Simulation summary

| Compound | Symmetry | Functional | Fermi-level spin polarization [%] |
|---|---|---|---|
| La6ZnN2 | I4/mmm | r²SCAN+rVV10 | -5 |
| barium rhodium iridium germanide Ba2RhIrGe2 | P-4m2, no. 115 | r²SCAN+rVV10 | -48 |
| YbPd(CO3)2 | P-1, no. 2 | DFT (r2SCAN) | -100 |
| Co3Ge | Pm-3m | DFT (r2SCAN) | -48 |